{"compound": "ordered W0.75Mo0.25", "space_group": "Cmmm", "method": "HSE", "cell volume V (8 atoms) [Å³]": 125.8}
{"compound": "AgInTe2", "space_group": "I-42d", "method": "PET-OMAD-S (machine-learned potential)", "unit-cell volume [Å³]": 530.6, "number of formula units Z": 4}
{"compound": "Hf4MoIr3", "space_group": "I4/mmm", "method": "vdW-DF-cx", "unit cell volume (Z = 2) [Å³]": 274.5}
{"compound": "Mg2CdHgSeTe3", "space_group": "Pm", "method": "r²SCAN", "unit cell volume [Å³]": 262.0, "number of formula units Z": 1}
{"compound": "Bi2S2BrI", "space_group": "Pmm2", "method": "rev-vdW-DF2", "unit cell volume [Å³]": 203.3, "number of formula units Z": 1}
{"compound": "NpPd2Si2", "space_group": "I4/mmm", "method": "r²SCAN", "remark": "not the ground state", "cell volume V (10 atoms) [Å³]": 172.9}
{"compound": "Ba2N2Te", "space_group": "C2/c", "method": "r2SCAN+rVV10", "cell volume V (Z = 4) [Å³]": 559.8}
{"compound": "Hf3NbC4", "space_group": "Pm-3m", "method": "GGA-PBEsol", "cell volume V [Å³]": 95.43, "number of atoms in the cell": 8}
{"compound": "HfRhPtZn", "space_group": "F-43m", "method": "r²SCAN", "cell volume V [Å³]": 251.0, "number of formula units Z": 4}
{"compound": "B20 NiSi", "method": "PET-MAD-S 1.6 (machine-learned potential)", "cell volume V (8 atoms) [Å³]": 89.35}
{"compound": "wurtzite Si0.5Ge0.5", "space_group": "P6_3mc", "method": "GGA-PBE", "volume of the unit cell [Å³]": 88.27, "number of atoms in the cell": 4, "volume per atom [Å³]": 22.07}
{"compound": "zinc-blende CdTe", "space_group": "F-43m", "method": "PW91", "unit cell volume (8 atoms) [Å³]": 290.1}
{"compound": "wolframite-type ScTaO4", "method": "DFT-LDA", "unit cell volume [Å³]": 134.9, "number of atoms in the cell": 12}
{"compound": "Sr3SnS4", "space_group": "Pmmm", "method": "r2SCAN+rVV10", "unit cell volume [Å³]": 212.9, "number of atoms in the cell": 8}
{"compound": "NbAu5", "space_group": "Cmmm", "method": "MACE-MPA-0 (machine-learned potential)", "remark": "doubtful: it relaxed to a cell whose proportions differ from the given one's by over 8%", "unit cell volume [Å³]": 217.2, "number of atoms in the cell": 12}
{"compound": "Cd7ZnS6Se2", "space_group": "P3m1", "method": "Stillinger-Weber (force field)", "volume of the conventional unit cell [Å³]": 398.6, "number of formula units Z": 1}